DFT results

According to r2SCAN+U, Mo2Gd2O7 in I41/a has a unit cell volume (Z = 4) of 559.2 Å³. According to r2SCAN+rVV10, Mg2Al2SbN5 in Pna21 has a unit cell volume (40 atoms) of 481.6 Å³. At the GGA-PBEsol level, CsK5P2 in P3m1 shows a unit cell volume of 287.0 Å³ and a number of atoms in the cell of 8. At the r2SCAN meta-GGA level, AlScPt2Ga2 in P-3m1 shows a unit cell volume of 96.71 Å³ and a number of atoms in the cell of 6. At the r2SCAN+rVV10 level, K8As2Te in Immm shows a unit cell volume (22 atoms) of 774.2 Å³. According to r2SCAN meta-GGA, AlBS4 in C2/m has a unit cell volume (Z = 4) of 401.3 Å³ and a volume per atom of 16.72 Å³. At the GGA-PBEsol level, K2PtSb2 in Cmcm shows a unit cell volume of 637.0 Å³ and a number of formula units Z of 4. According to GGA-PBE, Pt3Zn3SiSn in Amm2 has a unit cell volume of 256.5 Å³, a number of atoms in the cell of 16 and a volume per atom of 16.03 Å³. According to r2SCAN0, Nd2O3 in Ia-3 has a unit cell volume (80 atoms) of 1369 Å³. At the r2SCAN+D4 level, ZrTe2 in P63mc shows a unit cell volume of 193.1 Å³ and a number of atoms in the cell of 6. According to LAK, Ag6TlKSe4 in Cm has a unit cell volume of 627.5 Å³ and a number of atoms in the cell of 24. At the GGA-PBEsol level, La2S2HF in Pmma shows a unit cell volume of 218.4 Å³ and a number of atoms in the cell of 12. According to GGA-PBEsol, B4Al2PSb5 in P3m1 has a unit cell volume of 239.5 Å³ and a number of atoms in the cell of 12. According to GGA-PBEsol, PbZnSeTe in P2/m has a unit cell volume of 203.4 Å³, a number of atoms in the cell of 8 and a volume per atom of 25.43 Å³. According to GGA-PBEsol, VTl2SCl5 in I4mm has a unit cell volume (Z = 2) of 431.9 Å³. According to MACE-MPA-0 (machine-learned potential), IrCoGe2 in P21 has a unit cell volume of 110.9 Å³ and a number of formula units Z of 2.